First-principles data

formula & space group & functional & result \\
\hline
Ag$_3$K$_2$RbSb$_2$ & R$\bar{3}$m, No. 166 & hybrid DFT (HSE06) & unit cell volume (hexagonal axes) 786.5 Å³; number of atoms in the cell 24 \\
Sn$_{3}$Ge$_{7}$C$_{6}$ & R3m & MACE-MPA-0 (machine-learned potential) & unit cell volume (hexagonal axes) 793.3 Å³; number of formula units Z 3 \\
TiIrAl2 & Cmmm & hybrid DFT (HSE06) & unit cell volume (Z = 2) 118.3 Å³ \\
CuMn$_{5}$Ge$_{2}$O$_{12}$ & P1 & DFT (r2SCAN) & unit cell volume 201.8 Å³; number of formula units Z 1; volume per atom 10.09 Å³ \\
Ir1 Li1 Se2 & #166 & DFT (PBEsol) & unit cell volume (hexagonal axes, Z = 3) 218.2 Å³ \\
Ta$_{3}$Nb$_{3}$V$_{2}$N$_{8}$ & P3m1 & DFT (r2SCAN) & unit cell volume 165.1 Å³; number of formula units Z 1 \\
Cs$_{2}$AuCl & Cmcm & r2SCAN+rVV10 & unit cell volume (Z = 4) 643.9 Å³; volume per atom 40.24 Å³ \\
Ga$_{4}$SiGeSe$_{2}$ & I$\bar{4}$ & hybrid DFT (HSE06) & unit cell volume 378.7 Å³; number of formula units Z 2 \\